Na4CrSbO6 in C2
functional: r²SCAN+U
effective mass of holes in the b direction: 11 m_e
effective mass of holes at 6° to the a-axis: 28 m_e
effective hole mass along a direction tilted 6° from the normal to the a–b plane: 46 m_e

IrSe2 in Pnma
functional: DFT-r2SCAN
effective mass of holes in the b direction: 0.78 m_e
a-axis hole effective mass: 1.4 m_e
hole effective mass along c: 3.1 m_e

Tl3Mg2PaSe6 in C2/m
functional: r²SCAN+rVV10
hole effective mass perpendicular to the ab plane: 0.27 m_e
a-axis hole effective mass: 1.4 m_e
effective mass of holes in the b direction: 1.5 m_e

C22H20N2O3 in P1
functional: r²SCAN+rVV10
hole effective mass at 13° from the b axis: 20 m_e

Na3Sc2AlO6 in C2/m
functional: DFT-r2SCAN
effective mass of holes in the b direction: 2.0 m_e
a-axis hole effective mass: 2.1 m_e
hole effective mass perpendicular to the ab plane: 4.2 m_e

Ba2CaCuNi2F14 in Cc
functional: r²SCAN+U
effective mass of holes in the b direction: 10 m_e
a-axis hole effective mass: 18 m_e

AlOF in P41212
functional: DFT-r2SCAN
mh (∥ ab): 1.9 m_e
hole effective mass along c: 7.4 m_e

Rb3Mg2H7 in I4/mmm
functional: DFT-r2SCAN
mh (∥ ab): 0.96 m_e

SrIF in P4/nmm
functional: r²SCAN+rVV10
mh (∥ ab): 0.93 m_e
hole effective mass along c: 28 m_e

LiNd2IrO6 in P21/c
functional: DFT-r2SCAN
effective mass of holes at 17° to the a-axis: 6.0 m_e
effective hole mass along a direction tilted 17° from the normal to the a–b plane: 20 m_e

MgCrO3 in P-1
functional: r²SCAN+U
hole mass 18° off the (010) normal: 2.0 m_e
hole effective mass at 22 degrees from the direction perpendicular to the bc plane: 3.6 m_e
hole band mass in a direction inclined at 13° to [001]: 8.3 m_e

ZnCrF5 in C2/c
functional: r²SCAN+U
hole band mass in a direction inclined at 3° to [001]: 6.5 m_e
hole effective mass at 3 degrees from the direction perpendicular to the bc plane: 11 m_e
effective mass of holes in the b direction: 16 m_e

NaOsBr6 in C2/c
functional: r²SCAN+rVV10
effective mass of holes at 4° to the a-axis: 1.7 m_e
effective mass of holes in the b direction: 2.4 m_e
effective hole mass along a direction tilted 4° from the normal to the a–b plane: 8.7 m_e

Li3CrCl6 in R-3
functional: r²SCAN+U
mh (∥ ab): 6.9 m_e
hole effective mass along c: 9.9 m_e

NaZnFe2(PO4)3 in P212121
functional: r²SCAN+U
a-axis hole effective mass: 13 m_e
effective mass of holes in the b direction: 18 m_e
hole effective mass along c: 35 m_e

Rb2KGaAs2 in Ibam
functional: r²SCAN+rVV10
hole effective mass along c: 0.91 m_e
a-axis hole effective mass: 1.1 m_e
effective mass of holes in the b direction: 5.8 m_e

Cu3Ti2Nb2O12 in C2/m
functional: DFT-r2SCAN
hole band mass in a direction inclined at 2° to [001]: 1.5 m_e
hole effective mass at 2 degrees from the direction perpendicular to the bc plane: 3.2 m_e
effective mass of holes in the b direction: 8.0 m_e

La6WO12 in R-3
functional: DFT-r2SCAN
mh (∥ ab): 4.5 m_e
hole effective mass along c: 10 m_e

C10H13BiCl2O2 in P-1
functional: r²SCAN+rVV10
effective mass of holes at 8° to the a-axis: 2.3 m_e
hole effective mass at 21° from the b axis: 4.6 m_e
hole effective mass perpendicular to the ab plane: 19 m_e

ordered In0.5Ga0.5I in R-3m
functional: r²SCAN+rVV10
mh (∥ ab): 0.23 m_e
hole effective mass along c: 0.36 m_e

C14H20Cl2N4O4 in P-1
functional: r²SCAN+rVV10
hole mass 14° off the (010) normal: 6.6 m_e
effective mass of holes in a direction inclined at 16° to [1−1−1]: 26 m_e

Fe2(C2O4)(HPO4)2·4H2O in P21/c
functional: r²SCAN+U+rVV10
hole band mass in a direction inclined at 3° to [001]: 7.3 m_e
effective mass of holes in the b direction: 11 m_e
hole effective mass at 3 degrees from the direction perpendicular to the bc plane: 12 m_e

CaYPS in R3m
functional: DFT-r2SCAN
mh (∥ ab): 0.55 m_e
hole effective mass along c: 0.80 m_e

Rb3Au2TlSb2 in Pm
functional: r²SCAN+rVV10
effective mass of holes in the b direction: 0.31 m_e
effective mass of holes in a direction inclined at 5° to [101]: 0.44 m_e
effective mass of holes in a direction inclined at 11° to [10−1]: 0.72 m_e

BiFe2Cl8 in C2/m
functional: r²SCAN+U+rVV10
hole band mass in a direction inclined at 4° to [001]: 2.8 m_e
hole effective mass at 4 degrees from the direction perpendicular to the bc plane: 44 m_e

C4H9Cl3Sn in P21/m
functional: r²SCAN+rVV10
hole effective mass along c: 0.79 m_e
effective mass of holes in the b direction: 10 m_e

Sr4VMoO8 in C2/m
functional: r²SCAN+U
m*h (∥ [101]): 1.1 m_e
m*h (∥ [10−1]): 14 m_e
effective mass of holes in the b direction: 15 m_e

ordered K0.4Li0.6I in C2/m
functional: r²SCAN+rVV10
effective hole mass along a direction tilted 11° from the normal to the a–b plane: 0.70 m_e
effective mass of holes in the b direction: 3.0 m_e
effective mass of holes at 11° to the a-axis: 3.9 m_e

AgScZrS4 in Imma
functional: DFT-r2SCAN
a-axis hole effective mass: 0.40 m_e
hole effective mass along c: 0.70 m_e
effective mass of holes in the b direction: 1.4 m_e

pseudobrookite-type CoTi2O5
functional: r²SCAN+U
effective mass of holes in the b direction: 1.8 m_e
a-axis hole effective mass: 2.8 m_e
hole effective mass along c: 5.5 m_e

C18H14F4N2O2 in P-1
functional: r²SCAN+rVV10
effective mass of holes in the b direction: 5.1 m_e

LiH6I in Immm
functional: r²SCAN+rVV10
a-axis hole effective mass: 0.79 m_e
effective mass of holes in the b direction: 5.4 m_e
hole effective mass along c: 37 m_e